Computed values

compound, symmetry, case, functional, remark, result, experiment
AlSb, -, -, PBEsol, -, orientationally averaged effective hole mass (harmonic average) 0.174 mₑ; shear modulus (VRH average) 29.17 GPa; Young's modulus (Voigt–Reuss–Hill average) 74.10 GPa; single-crystal elastic constant C11 80.73 GPa; single-crystal elastic constant C12 40.17 GPa, "hole mass 0.4 m_e (zincblende, 300 K), shear modulus 32.5 GPa (isotropic average), Young's modulus 83 GPa (polycrystal, 298 K), C11 88.34 GPa (zinc blende, 296 K, ultrasound), C12 43.4 GPa (single crystal, 300 K)"
TiHfMgSrO6, Pmmm, -, PBE, doubtful, orientationally averaged effective hole mass (harmonic average) 1.454 mₑ, -
beta-SiC, -, -0.8% [110] uniaxial strain, optB88-vdW, -, orientationally averaged effective hole mass (harmonic average) 0.506 mₑ; total energy per atom referenced to zero strain 0.979 meV/atom; σ_uniaxial (tensile > 0) -3.769 GPa, "unstrained SiC (3C, F-43m): hole mass 0.45 m_e"
cubic BaF2, Fm-3m, -, PBEsol, -, orientationally averaged effective hole mass (harmonic average) 3.431 mₑ; shear modulus (VRH average) 25.92 GPa; Young's modulus (Voigt–Reuss–Hill average) 68.33 GPa; single-crystal elastic constant C11 96.61 GPa; single-crystal elastic constant C12 45.50 GPa, "shear modulus 25.5 GPa, Young's modulus 65.8 GPa, C11 92 GPa (single crystal, 298 K), C12 41.2 GPa (single crystal, 300 K)"
Na2HCl, R-3m, -, PBEsol, -, orientationally averaged effective hole mass (harmonic average) 1.956 mₑ; shear modulus (VRH average) 14.14 GPa; Young's modulus (Voigt–Reuss–Hill average) 35.48 GPa; single-crystal elastic constant C11 41.19 GPa; single-crystal elastic constant C12 17.26 GPa, -
ZnP4, P4_12_12, +2.4% [100] uniaxial strain, PBEsol, -, orientationally averaged effective hole mass (harmonic average) 0.494 mₑ; total energy per atom referenced to zero strain 2.755 meV/atom; σ_uniaxial (tensile > 0) 2.206 GPa, -
rock-salt BaTe, Fm-3m, "+2% biaxial strain in the (001) plane, other dimensions held", WC, -, orientationally averaged effective hole mass (harmonic average) 0.358 mₑ, -
cubic SrF2, Fm-3m, -1.5% biaxial strain in the (110) plane, PBEsol, -, orientationally averaged effective hole mass (harmonic average) 2.046 mₑ; total energy per atom referenced to zero strain 3.404 meV/atom; half-trace of the in-plane stress tensor (compression negative) -1.997 GPa, -
CdAs2O6, P-31m, -, LDA, doubtful, orientationally averaged effective hole mass (harmonic average) 1.015 mₑ, -
NbTaO5, Pmn2_1, -, PBE, -, orientationally averaged effective hole mass (harmonic average) 2.317 mₑ, -
c-BP, -, (001) in-plane biaxial strain of +2.4%, PBEsol, -, orientationally averaged effective hole mass (harmonic average) 0.262 mₑ; total energy per atom referenced to zero strain 14.75 meV/atom; half-trace of the in-plane stress tensor (compression negative) 8.606 GPa, -
AlInP2, R3m, using the GaAlP2 cell parameters, LDA, -, orientationally averaged effective hole mass (harmonic average) 0.284 mₑ, -